crystal & space group & functional & occupation n_4d per Nb atom & mean energy of the filled niobium 4d states measured from the Fermi level [eV] & occupation n_5s per In atom & mean energy of the filled indium 5s states measured from the Fermi level [eV] & occupation n_5p per In atom & mean energy of the filled indium 5p states measured from the Fermi level [eV] \\
\hline
InNb₁₂Sb₃ & #47 & DFT (r2SCAN) & 4.3 & -1.77 & 1.0 & -6.42 & 2.4 & -2.33 \\